{"formula": "CoNi", "sg": "P-3m1", "xc": "r2SCAN", "unit cell volume (Z = 2) [Å³]": 42.40, "volume per atom [Å³]": 10.60}
{"formula": "Gd2OSe2", "sg": "Pnma", "xc": "r2SCAN", "unit cell volume [Å³]": 454.2, "number of formula units Z": 4, "volume per atom [Å³]": 22.71}
{"formula": "BaYSe2F", "sg": "P4/mmm", "xc": "r2SCAN+rVV10", "cell volume V (5 atoms) [Å³]": 134.2}
{"formula": "RuRhSb6", "sg": "C2/m", "xc": "r2SCAN+rVV10", "volume of the conventional unit cell (Z = 4) [Å³]": 799.0}
{"formula": "ZrTiSi2Ge2", "sg": "P2", "xc": "PET-OMat-S (machine-learned potential)", "unit cell volume [Å³]": 197.4, "number of atoms in the cell": 12}
{"formula": "Sn2S3Se", "sg": "P2_1/m", "xc": "PET-OMAD-S+D3(BJ) (machine-learned potential)", "unit cell volume [Å³]": 260.1, "number of formula units Z": 2}
{"formula": "Ni3Rh2O6", "sg": "C2/m", "xc": "r2SCAN+U", "volume of the unit cell (22 atoms) [Å³]": 225.9}
{"formula": "SiAs", "sg": "I4mm", "xc": "LDA", "volume of the conventional unit cell (4 atoms) [Å³]": 71.72}
{"formula": "B2 HfRu", "xc": "r2SCAN", "unit cell volume [Å³]": 33.72, "number of formula units Z": 1}
{"formula": "AgCu2Al", "sg": "P4/mmm", "xc": "BLYP", "unit cell volume [Å³]": 59.61, "number of atoms in the cell": 4}
{"formula": "Ra3InS4Cl", "sg": "I4/mcm", "xc": "r2SCAN+rVV10", "cell volume V (Z = 4) [Å³]": 1072}
{"formula": "Ti3Ag2Al", "sg": "P4/mmm", "xc": "PBEsol", "volume of the unit cell (6 atoms) [Å³]": 96.60}
{"formula": "Ba2NH", "sg": "P-3m1", "xc": "r2SCAN", "cell volume V [Å³]": 91.93, "number of formula units Z": 1}
{"formula": "Li4Nb3TeO12", "sg": "P1", "xc": "r2SCAN", "unit-cell volume (20 atoms) [Å³]": 212.8}
{"formula": "Ba4Bi2S", "sg": "I4/mmm", "xc": "vdW-DF-cx", "cell volume V (Z = 2) [Å³]": 607.7}
{"formula": "Cr3Si-type Nb3Sb", "xc": "r2SCAN", "conventional cell volume [Å³]": 147.3, "number of formula units Z": 2}
{"formula": "SrH(OH)", "sg": "P2_1/m", "xc": "HSE06", "unit-cell volume [Å³]": 114.2, "number of formula units Z": 2}
{"formula": "RhPdNi2Ga2", "sg": "P4mm", "xc": "BEEF-vdW", "unit cell volume [Å³]": 83.11, "number of atoms in the cell": 6, "volume per atom [Å³]": 13.85}
{"formula": "BaAuGa3", "sg": "I4mm", "xc": "r2SCAN", "unit cell volume (Z = 2) [Å³]": 226.3}
{"formula": "C10H8N4O6V", "sg": "P2_1", "xc": "r2SCAN+rVV10", "volume of the unit cell [Å³]": 596.8, "number of formula units Z": 2, "volume per atom [Å³]": 10.29}
{"formula": "Ti6InGa", "sg": "P-6m2", "xc": "SCAN+rVV10", "volume of the conventional unit cell [Å³]": 135.2, "number of atoms in the cell": 8}
{"formula": "Sr2Pd2CuGe3", "sg": "Pm", "xc": "PET-OMat-S (machine-learned potential)", "unit-cell volume (8 atoms) [Å³]": 171.7, "volume per atom [Å³]": 21.46}
{"formula": "MoPt3", "sg": "R-3m", "xc": "PBEsol", "unit-cell volume (hexagonal axes, 12 atoms) [Å³]": 180.2}
{"formula": "V5RhIn2", "sg": "P-4m2", "xc": "PET-OMat-S (machine-learned potential)", "unit-cell volume [Å³]": 123.0, "number of atoms in the cell": 8, "volume per atom [Å³]": 15.37}
{"formula": "C8H5F", "sg": "P21", "xc": "r2SCAN+rVV10", "conventional cell volume [Å³]": 290.1, "number of formula units Z": 2}
{"formula": "HfIrNi2Ge2", "sg": "P4mm", "xc": "optPBE-vdW", "volume of the conventional unit cell (6 atoms) [Å³]": 88.49}
{"formula": "KNa2P", "sg": "Fm-3m", "xc": "SevenNet-l3i5+D3(BJ) (machine-learned potential)", "conventional cell volume (16 atoms) [Å³]": 352.8}
{"formula": "Ti2Cu2Be15", "sg": "R-3m", "xc": "r2SCAN", "unit cell volume (hexagonal axes) [Å³]": 522.7, "number of formula units Z": 3}
{"formula": "Y3Au4In2", "sg": "Amm2", "xc": "r2SCAN", "volume of the unit cell [Å³]": 401.8, "number of atoms in the cell": 18}
{"formula": "Ag2CuSiO4", "sg": "I-4", "xc": "PBEsol", "cell volume [Å³]": 202.7, "number of atoms in the cell": 16}
{"formula": "Cd4As2Br3", "sg": "Pa-3", "xc": "r2SCAN-L", "unit cell volume (72 atoms) [Å³]": 2103}
{"formula": "Sc2AgCu2", "sg": "I4/mmm", "xc": "r2SCAN", "unit cell volume (10 atoms) [Å³]": 169.0}